Q: What does r²SCAN give for Pd5Cu (C2/m)?
A: The mean Bader basin volume (Pd) is 15.1 Å³ and the mean Bader basin volume (Cu) is 11.3 Å³.

Q: What does r²SCAN give for HfZr$_{6}$In$_{5}$ (P2/m)?
A: The mean Bader basin volume (Hf) is 21.4 Å³, the mean Bader basin volume (Zr) is 18.9 Å³ and the mean Bader basin volume (In) is 26.2 Å³.

Task: estimate the r²SCAN result for Y$_{3}$Mg$_{3}$IrPdCu (P-6).
Answer: mean Bader basin volume (Y) 16.9 Å³, mean Bader basin volume (Mg) 8.2 Å³, mean Bader basin volume (Ir) 39.4 Å³, mean Bader basin volume (Pd) 36.5 Å³ and mean Bader basin volume (Cu) 38.7 Å³

Task: estimate the r2SCAN+rVV10 result for Tl$_{5}$PuSe$_{4}$ (C2/m).
Answer: mean Bader basin volume (Tl) 31.3 Å³, mean Bader basin volume (Pu) 21.8 Å³ and mean Bader basin volume (Se) 32.3 Å³

Task: estimate the r²SCAN result for MnRuSi (Pnma).
Answer: mean Bader basin volume (Mn) 11.4 Å³, mean Bader basin volume (Ru) 18.7 Å³ and mean Bader basin volume (Si) 12.0 Å³

Task: estimate the r2SCAN+rVV10 result for AlPoCl (Pnnm).
Answer: mean Bader basin volume (Al) 8.8 Å³, mean Bader basin volume (Po) 49.3 Å³ and mean Bader basin volume (Cl) 34.3 Å³

Q: What does r²SCAN give for Sc$_{4}$Ru$_{2}$CuZn (R-3m)?
A: The mean Bader basin volume (Sc) is 10.8 Å³, the mean Bader basin volume (Ru) is 26.7 Å³, the mean Bader basin volume (Cu) is 19.1 Å³ and the mean Bader basin volume (Zn) is 19.2 Å³.

Q: What does r2SCAN+U give for MnHf(AsO4)2 (I-4m2)?
A: The mean Bader basin volume (Mn) is 9.2 Å³, the mean Bader basin volume (Hf) is 9.7 Å³, the mean Bader basin volume (As) is 7.6 Å³ and the mean Bader basin volume (O) is 13.3 Å³.

Task: estimate the r²SCAN result for Fe$_{6}$Rh$_{5}$Ir (Immm).
Answer: mean Bader basin volume (Fe) 10.1 Å³, mean Bader basin volume (Rh) 16.4 Å³ and mean Bader basin volume (Ir) 18.6 Å³

Q: What does r²SCAN give for KCN$_{4}$HO$_{5}$ (Cc)?
A: The mean Bader basin volume (K) is 19.7 Å³, the mean Bader basin volume (C) is 4.4 Å³, the mean Bader basin volume (N) is 9.8 Å³, the mean Bader basin volume (H) is 2.3 Å³ and the mean Bader basin volume (O) is 15.9 Å³.

Q: What does r²SCAN give for Na3MnSc3Se8 (R-3m)?
A: The mean Bader basin volume (Na) is 9.5 Å³, the mean Bader basin volume (Mn) is 10.9 Å³, the mean Bader basin volume (Sc) is 10.7 Å³ and the mean Bader basin volume (Se) is 35.4 Å³.

Task: estimate the r²SCAN result for SrAl$_{2}$Sb$_{2}$O$_{7}$ (R32).
Answer: mean Bader basin volume (Sr) 18.5 Å³, mean Bader basin volume (Al) 3.5 Å³, mean Bader basin volume (Sb) 22.5 Å³ and mean Bader basin volume (O) 17.6 Å³